Simulation summary

Task: estimate the hybrid DFT (HSE06) result for MnIrAsO6 in P-31c, #163.
Answer: calculated band-gap energy 0.6 eV

Task: estimate the DFT (r2SCAN) result for Cs2Pd(SO4)2 in P-1, #2.
Answer: calculated band-gap energy 2.2 eV

Q: What does r2SCAN+rVV10 give for HfGe2SSe5 in Cm, #8?
A: The calculated band-gap energy is 0.3 eV.

Q: What does hybrid DFT (HSE06) give for Sr2RhIrO8 in P-1, #2?
A: The calculated band-gap energy is 1.0 eV.

Q: What does B1WC give for LiZnCdGaSe4 in I-4, #82 (under biaxial strain of +1.5% in the (110) plane)?
A: The calculated band-gap energy is 2.3 eV.

Q: What does DFT (r2SCAN) give for Ca6MgNi in R-3m, #166?
A: The calculated band-gap energy is 0.0 eV.

Task: estimate the DFT (r2SCAN) result for NiRhSi in Pnma, #62.
Answer: calculated band-gap energy 0.0 eV

Task: estimate the DD-r2SCANH with spin-orbit coupling result for InGaO3 II.
Answer: calculated band-gap energy 4.3 eV
Experiment gives InGaO3 (β-Ga2O3 type, C2/m) a band gap of 3.3 eV (approximate).

Q: What does RS-DDH give for RbSnAlF6 in P1?
A: The calculated band-gap energy is 7.8 eV.

Task: estimate the hybrid DFT (HSE06) result for Al2Sn2O7 in C2/c.
Answer: calculated band-gap energy 4.0 eV

Task: estimate the vdW-DF3-opt2 result for potassium ferrite in Pbca, #61.
Answer: calculated band-gap energy 1.6 eV

Q: What does DFT (PBEsol) give for the (10-10) surface of Ti3Al in P63/mmc (19.7 Å film)?
A: The calculated band-gap energy is 0.0 eV.
In experiments on bulk Ti3Al (P63/mmc), the band gap is 0 eV (metallic, no gap).

Task: estimate the DFT (PBEsol) result for YbLa2O4I in P4/mmm (+1% biaxial strain in the (001) plane) (remark: 4f levels left out).
Answer: calculated band-gap energy 2.7 eV

Task: estimate the hybrid DFT (HSE06) result for the (100) surface of SrRuSi3 in I4mm (4.2 Å film).
Answer: calculated band-gap energy 0.0 eV

Q: What does hybrid DFT (HSE06) give for AuSBr in P21/c, #14?
A: The calculated band-gap energy is 1.9 eV.

Q: What does r2SCAN+U give for NaCrF4 in P21/c, #14?
A: The calculated band-gap energy is 3.5 eV.